Simulation summary

## Al2Ni3Y (Cmmm, No. 65)
PBEsol results
bulk modulus: 137 GPa

## CdCu24Sr7O32 (Cmmm, No. 65)
r²SCAN+U results
bulk modulus: 101 GPa

## Ga3IrZr2 (P63/mmc, No. 194)
r2SCAN results
bulk modulus: 154 GPa

## Mn4GaAl (P-1)
r2SCAN results
bulk modulus: 84 GPa

## AlGa2Pd2 (P-3m1, No. 164)
PBEsol results
bulk modulus: 133 GPa

## MnMoY2Si2C (Cm, No. 8)
r2SCAN results
bulk modulus: 117 GPa

## Cu3Ni2Fe3 (P4mm, No. 99)
r2SCAN results
bulk modulus: 174 GPa

## Cu3PTe4 (P-43m, No. 215)
PET-OMat-S (machine-learned potential) results
bulk modulus: 55 GPa

## AgAu2Si (R-3m, No. 166)
MACE-MPA-0 (machine-learned potential) results
remark: doubtful: it relaxed to a cell whose proportions differ from the given one's by over 8%
bulk modulus: 76 GPa

## NbMnLaCaO6 (Pc, No. 7)
r²SCAN+U results
bulk modulus: 92 GPa

## Ga2AuTe4 (P-42m, No. 111)
r²SCAN+rVV10 results
bulk modulus: 40 GPa

## Ga2AuCuHf2 (P3m1, No. 156)
r2SCAN results
bulk modulus: 141 GPa

## ZnHg3CdS5 (R3m, No. 160)
PBEsol results
bulk modulus: 63 GPa

## BiPdBa (P63/mmc, No. 194)
r²SCAN+rVV10 results
bulk modulus: 51 GPa

## InGd3O6 (Cmc21, No. 36)
r2SCAN results
bulk modulus: 135 GPa

## SrHfAs2O8 (P-3, No. 147)
r2SCAN results
bulk modulus: 38 GPa